Computed values

Calculations on HgPbP14 (Pnma) (temperature: 300) with Boltzmann equation in PET-MAD, on a structure that the potential relaxed and DFT didn't yield a Γ_4ph/Γ_total of heat-carrying modes (300 K, BTE, ML potential) of 6 %, a MLIP-BTE mean free path Λ50 at 50% thermal conductivity accumulation at room temperature of 16.3 nm, a κph(300 K) along a from Boltzmann transport with a machine-learned force field of 0.65 W/(m K), a lattice thermal conductivity along the b axis at room temperature from the Boltzmann transport equation with a machine-learning potential of 6.40 W/(m K) and a lattice thermal conductivity along the c axis at room temperature (BTE, MLIP) of 0.71 W/(m K).